Calculated properties

MgTiPd<sub>2</sub>Al<sub>2</sub> (No. 164) by r²SCAN => hull distance 96 meV atom⁻¹, energy of cohesion 4.25 eV per atom, DOS at the Fermi level 0.58 per eV per atom, unrenormalised electronic heat capacity coefficient 8.16 mJ/(mol K²), ρ<sub>calc</sub> 5.90 g cm⁻³
Sc3Rh4Ga8 (Fm-3m) by r²SCAN => hull distance 36 meV atom⁻¹, energy of cohesion 4.53 eV per atom, DOS at the Fermi level 0.37 per eV per atom, unrenormalised electronic heat capacity coefficient 13.1 mJ/(mol K²), ρ<sub>calc</sub> 7.80 g cm⁻³
ordered HfIn<sub>0.5</sub>Al<sub>0.5</sub> (No. 123) by r²SCAN => hull distance 26 meV atom⁻¹, energy of cohesion 5.02 eV per atom, DOS at the Fermi level 0.68 per eV per atom, unrenormalised electronic heat capacity coefficient 3.18 mJ/(mol K²), ρ<sub>calc</sub> 10.38 g cm⁻³, heat of formation with spin-orbit effects included -0.341 eV per atom
CaRh<sub>2</sub>Al<sub>9</sub> (No. 141) by r²SCAN => hull distance 43 meV atom⁻¹, energy of cohesion 4.33 eV per atom, DOS at the Fermi level 0.37 per eV per atom, unrenormalised electronic heat capacity coefficient 10.4 mJ/(mol K²), ρ<sub>calc</sub> 4.09 g cm⁻³
CrRuIr2 (P4/mmm) by r²SCAN => hull distance 21 meV atom⁻¹, energy of cohesion 6.17 eV per atom, DOS at the Fermi level 0.71 per eV per atom, unrenormalised electronic heat capacity coefficient 6.68 mJ/(mol K²), ρ<sub>calc</sub> 16.3 g cm⁻³, heat of formation with spin-orbit effects included -0.170 eV per atom
La<sub>3</sub>GeBi (No. 63) by r2SCAN+rVV10 => hull distance 66 meV atom⁻¹, energy of cohesion 4.81 eV per atom, DOS at the Fermi level 0.66 per eV per atom, unrenormalised electronic heat capacity coefficient 7.80 mJ/(mol K²), ρ<sub>calc</sub> 7.03 g cm⁻³, heat of formation with spin-orbit effects included -0.940 eV per atom
Ca<sub>2</sub>IrZn<sub>6</sub> (No. 164) by r²SCAN => hull distance 22 meV atom⁻¹, energy of cohesion 2.57 eV per atom, DOS at the Fermi level 0.34 per eV per atom, unrenormalised electronic heat capacity coefficient 7.20 mJ/(mol K²), ρ<sub>calc</sub> 6.91 g cm⁻³, heat of formation with spin-orbit effects included -0.330 eV per atom
La2AsP (P4/mmm) by r2SCAN+rVV10 => hull distance 7 meV atom⁻¹, energy of cohesion 5.59 eV per atom, DOS at the Fermi level 0.018 per eV per atom, unrenormalised electronic heat capacity coefficient 0.16 mJ/(mol K²), ρ<sub>calc</sub> 5.57 g cm⁻³
YMg4Pd2 (P42/mnm) by r²SCAN => hull distance 47 meV atom⁻¹, energy of cohesion 3.23 eV per atom, DOS at the Fermi level 0.47 per eV per atom, unrenormalised electronic heat capacity coefficient 7.77 mJ/(mol K²), ρ<sub>calc</sub> 4.57 g cm⁻³
Sc2HfIr5B2 (P4/mbm) by r²SCAN => hull distance 14 meV atom⁻¹, energy of cohesion 7.20 eV per atom, DOS at the Fermi level 0.20 per eV per atom, unrenormalised electronic heat capacity coefficient 4.7 mJ/(mol K²), ρ<sub>calc</sub> 14.63 g cm⁻³, heat of formation with spin-orbit effects included -0.948 eV per atom
CaCu2Au4 (I4/mmm) by r²SCAN => hull distance 33 meV atom⁻¹, energy of cohesion 3.71 eV per atom, DOS at the Fermi level 0.35 per eV per atom, unrenormalised electronic heat capacity coefficient 5.88 mJ/(mol K²), ρ<sub>calc</sub> 12.86 g cm⁻³, heat of formation with spin-orbit effects included -0.351 eV per atom
AgW<sub>2</sub>O<sub>2</sub>Br<sub>6</sub> (No. 8) by r2SCAN+U+rVV10 => hull distance 15 meV atom⁻¹, DOS at the Fermi level 0.10 per eV per atom, unrenormalised electronic heat capacity coefficient 2.5 mJ/(mol K²), ρ<sub>calc</sub> 6.13 g cm⁻³, Fermi-level density of states g(E<sub>F</sub>) in the presence of SOC 0.10 per eV per atom
BaAuIn (No. 189) by r²SCAN => hull distance 38 meV atom⁻¹, energy of cohesion 3.32 eV per atom, DOS at the Fermi level 0.62 per eV per atom, unrenormalised electronic heat capacity coefficient 4.38 mJ/(mol K²), ρ<sub>calc</sub> 8.47 g cm⁻³, heat of formation with spin-orbit effects included -0.698 eV per atom
Nb<sub>6</sub>Ru<sub>2</sub>Al (No. 12) by r²SCAN => hull distance 42 meV atom⁻¹, energy of cohesion 6.39 eV per atom, DOS at the Fermi level 0.55 per eV per atom, unrenormalised electronic heat capacity coefficient 11.79 mJ/(mol K²), ρ<sub>calc</sub> 8.79 g cm⁻³
Sr<sub>2</sub>Mg<sub>4</sub>Ga<sub>3</sub>Al (No. 115) by r²SCAN => hull distance 84 meV atom⁻¹, energy of cohesion 2.51 eV per atom, DOS at the Fermi level 0.48 per eV per atom, unrenormalised electronic heat capacity coefficient 11.4 mJ/(mol K²), ρ<sub>calc</sub> 3.45 g cm⁻³
Nb<sub>4</sub>MoSi<sub>3</sub> (No. 140) by r²SCAN => hull distance 10 meV atom⁻¹, energy of cohesion 6.34 eV per atom, DOS at the Fermi level 0.61 per eV per atom, unrenormalised electronic heat capacity coefficient 11.52 mJ/(mol K²), ρ<sub>calc</sub> 7.34 g cm⁻³
Ba2SrPd (Immm) by r2SCAN+rVV10 => hull distance 0.0 meV atom⁻¹, energy of cohesion 3.05 eV per atom, DOS at the Fermi level 0.50 per eV per atom, unrenormalised electronic heat capacity coefficient 4.68 mJ/(mol K²), ρ<sub>calc</sub> 4.10 g cm⁻³
LaYNiCu (No. 216) by r²SCAN => hull distance 92 meV atom⁻¹, energy of cohesion 4.33 eV per atom, DOS at the Fermi level 0.77 per eV per atom, unrenormalised electronic heat capacity coefficient 7.24 mJ/(mol K²), ρ<sub>calc</sub> 6.73 g cm⁻³
Fe3RhIr (Cmcm) by r²SCAN => hull distance 19 meV atom⁻¹, energy of cohesion 5.49 eV per atom, DOS at the Fermi level 0.70 per eV per atom, unrenormalised electronic heat capacity coefficient 8.30 mJ/(mol K²), ρ<sub>calc</sub> 11.66 g cm⁻³, heat of formation with spin-orbit effects included -0.178 eV per atom
Pd<sub>2</sub>Pt<sub>5</sub>Cu<sub>2</sub> (No. 12) by r²SCAN => hull distance 38 meV atom⁻¹, energy of cohesion 5.01 eV per atom, DOS at the Fermi level 1.23 per eV per atom, unrenormalised electronic heat capacity coefficient 26.10 mJ/(mol K²), ρ<sub>calc</sub> 16.82 g cm⁻³, heat of formation with spin-orbit effects included -0.081 eV per atom
Sr<sub>3</sub>Mg<sub>7</sub>Zn<sub>4</sub> (No. 12) by r²SCAN => hull distance 24 meV atom⁻¹, energy of cohesion 1.79 eV per atom, DOS at the Fermi level 0.57 per eV per atom, unrenormalised electronic heat capacity coefficient 18.9 mJ/(mol K²), ρ<sub>calc</sub> 3.28 g cm⁻³
Ca<sub>4</sub>Cu<sub>3</sub>Ag (No. 25) by r²SCAN => hull distance 13 meV atom⁻¹, energy of cohesion 3.01 eV per atom, DOS at the Fermi level 0.53 per eV per atom, unrenormalised electronic heat capacity coefficient 10.00 mJ/(mol K²), ρ<sub>calc</sub> 3.89 g cm⁻³
Sr2Ag3AuAl4 (P-4m2) by r²SCAN => hull distance 56 meV atom⁻¹, energy of cohesion 3.35 eV per atom, DOS at the Fermi level 0.44 per eV per atom, unrenormalised electronic heat capacity coefficient 10.3 mJ/(mol K²), ρ<sub>calc</sub> 6.11 g cm⁻³, heat of formation with spin-orbit effects included -0.362 eV per atom
MgMn<sub>3</sub>Fe<sub>3</sub>P<sub>4</sub> (No. 187) by r²SCAN => hull distance 134 meV atom⁻¹, energy of cohesion 3.98 eV per atom, DOS at the Fermi level 0.41 per eV per atom, unrenormalised electronic heat capacity coefficient 10.6 mJ/(mol K²), ρ<sub>calc</sub> 5.71 g cm⁻³
BaPt<sub>2</sub>Sn<sub>2</sub> (No. 129) by r²SCAN => hull distance 11 meV atom⁻¹, energy of cohesion 4.84 eV per atom, DOS at the Fermi level 0.47 per eV per atom, unrenormalised electronic heat capacity coefficient 5.60 mJ/(mol K²), ρ<sub>calc</sub> 10.46 g cm⁻³, heat of formation with spin-orbit effects included -0.826 eV per atom
β-YAl3 (R-3m) by r²SCAN => hull distance 8 meV atom⁻¹, energy of cohesion 4.18 eV per atom, DOS at the Fermi level 0.31 per eV per atom, unrenormalised electronic heat capacity coefficient 2.96 mJ/(mol K²), ρ<sub>calc</sub> 3.63 g cm⁻³ [experiment: YAl3 (phase not stated): density = 3.613 g/cm³ (X-ray density)]
Li4Sc3US8 (R-3m) by r²SCAN => hull distance 31 meV atom⁻¹, energy of cohesion 4.90 eV per atom, DOS at the Fermi level 0.10 per eV per atom, unrenormalised electronic heat capacity coefficient 3.8 mJ/(mol K²), ρ<sub>calc</sub> 3.63 g cm⁻³, heat of formation with spin-orbit effects included -1.929 eV per atom
Ni<sub>6</sub>PdPt<sub>12</sub> (No. 148) by r²SCAN => hull distance 44 meV atom⁻¹, energy of cohesion 5.35 eV per atom, DOS at the Fermi level 1.10 per eV per atom, unrenormalised electronic heat capacity coefficient 49.4 mJ/(mol K²), ρ<sub>calc</sub> 17.42 g cm⁻³, heat of formation with spin-orbit effects included -0.073 eV per atom
Sr<sub>4</sub>Zn<sub>2</sub>AlSi<sub>5</sub> (No. 187) by r²SCAN => hull distance 41 meV atom⁻¹, energy of cohesion 3.55 eV per atom, DOS at the Fermi level 0.35 per eV per atom, unrenormalised electronic heat capacity coefficient 10.1 mJ/(mol K²), ρ<sub>calc</sub> 3.74 g cm⁻³
VFeRu<sub>2</sub> (No. 123) by r²SCAN => hull distance 0.0 meV atom⁻¹, energy of cohesion 5.70 eV per atom, DOS at the Fermi level 0.47 per eV per atom, unrenormalised electronic heat capacity coefficient 4.44 mJ/(mol K²), ρ<sub>calc</sub> 9.67 g cm⁻³
BaAg<sub>2</sub>ZnIn (No. 44) by r²SCAN => hull distance 54 meV atom⁻¹, energy of cohesion 2.61 eV per atom, DOS at the Fermi level 0.46 per eV per atom, unrenormalised electronic heat capacity coefficient 5.40 mJ/(mol K²), ρ<sub>calc</sub> 7.10 g cm⁻³
LaPd5Sn (P4/mmm) by r²SCAN => hull distance 64 meV atom⁻¹, energy of cohesion 4.61 eV per atom, DOS at the Fermi level 0.17 per eV per atom, unrenormalised electronic heat capacity coefficient 2.73 mJ/(mol K²), ρ<sub>calc</sub> 9.94 g cm⁻³, heat of formation with spin-orbit effects included -0.649 eV per atom